{"compound": "MoS4Se2V2", "space_group": "No. 156", "method": "r2SCAN+rVV10", "spin polarisation at the Fermi level [%]": -2}